Calculated properties

MACE-MPA-0 (machine-learned potential) gives V8Ta [I4/mmm] a conventional cell volume of 250.6 Å³ and a number of formula units Z of 2.
GGA-PBE gives K2S2O7 [Cm] a conventional cell volume (Z = 2) of 442.9 Å³.
r2SCAN+U gives LaYMn2O6 [Pmc21] a conventional cell volume of 238.2 Å³ and a number of formula units Z of 2.
r2SCAN+U predicts that Na2MoO4 [Cmcm] has a conventional cell volume (Z = 4) of 416.4 Å³.
GGA-PBEsol predicts that LaRuGeN [P4/nmm] has a conventional cell volume (8 atoms) of 136.1 Å³.
GGA-PBEsol predicts that ZrTaAu8 [Cmmm] has a conventional cell volume of 347.9 Å³ and a number of atoms in the cell of 20.
r2SCANh predicts that PbCu2Te3 [Imm2] has a conventional cell volume (Z = 2) of 355.6 Å³.
HSE06 predicts that SnHg4Se5 [I-4] has a conventional cell volume (Z = 2) of 621.6 Å³.